formula	symmetry	functional	remark	conventional cell volume (5 atoms) [Å³]
trigonal Sr3As2	P-3m1, #164	PET-OMat-S (machine-learned potential)	doubtful: it relaxed to a cell whose proportions differ from the given one's by over 8%	171.4